Computed values

formula, space group, system, method, remark, result
Y₂Te₄O₁₁, C2/c, -, DFT-r2SCAN, -, mean atomic volume 14.6 A^3/atom
KCuUTe₃, Cmcm, -, r2SCAN+rVV10, -, average Bader volume of K 21.9 Å3; average Bader volume of Cu 16.3 Å3; average Bader volume of U 22.2 Å3; average Bader volume of Te 42.8 Å3
La₄Rh₄O₁₁, Pm, -, r2SCAN with spin–orbit coupling, -, energy separation of the spin-split valence bands 23 meV; k-linear spin-splitting coefficient of the valence band 1.4 eV Å; spin-splitting energy ΔE (CB) 9 meV
HfTaTi₂N₄, I4/mmm, constrained to the HfZrTi₂N₄ lattice, DFT (LDA), -, D(E) averaged from about 0.2 eV below to about 0.2 eV above E_F 0.446 states/eV per atom
Li₃VO₄·6H₂O, R3, electrons in the conduction band, HSE06 with spin–orbit coupling, "The electrons are so heavy that they may hop rather than move in bands, which the calculation assumes", Seebeck coefficient at room temperature and a carrier concentration of 1e+18 cm⁻³ -794 uV/K; Seebeck coefficient at room temperature and a carrier concentration of 1e+19 cm⁻³ -595 uV/K; Seebeck coefficient at room temperature and a carrier concentration of 1e+20 cm⁻³ -397 uV/K; Seebeck coefficient at room temperature and a carrier concentration of 1e+21 cm⁻³ -198 uV/K
SrZnOSe, P2₁2₁2₁, -, DFT-r2SCAN, -, E_form -1.95 eV atom⁻¹
WIr₂Pt₄, C2/m, -, DFT-r2SCAN, -, electronic DOS at the Fermi energy 0.75 per eV per atom
V4NiGa, Cmmm, "(100) surface, 7.8 Å film", HISS, -, D(E) averaged from about 0.2 eV below to about 0.2 eV above E_F 0.570 states/eV per atom
Fr2TcF6, P-3m1, -, r2SCAN shifted to the HSE06 gap, -, direct-transition absorption onset at α = 1 × 10⁴ cm⁻¹ 4.54 eV; theoretical absorption onset relative to the band gap 0.05 eV; direct-transition absorption onset at α = 10 × 10⁴ cm⁻¹ 7.42 eV; direct absorption coefficient at 589 nm 0.00 per μm; photovoltaic efficiency limit of a 0.5 μm film from direct optical transitions 0.0 %
NiPtO₄, Cmmm, absolute temperature 600 K, r2SCAN+U, -, κ-weighted median phonon group velocity for transport along the most conductive direction 3.1 km s⁻¹; median lifetime of heat-carrying phonons along the direction of highest thermal conductivity 8.5 ps
Mn4Se3S2, C2/m, -, DFT-r2SCAN, -, C44 30.0 GPa; C55 28.1 GPa; C66 33.0 GPa; C15 5.0 GPa; C25 3.8 GPa; C35 12.3 GPa
monoclinic HfO₂, P2₁/c, carbon-fluorine pair (C_O–Fᵢ), DFT-HSE06, the host may rearrange around C_O–F_i(-1); C_O–F_i can rearrange into a lower defect, magnetic moment (q = -1) 0 μB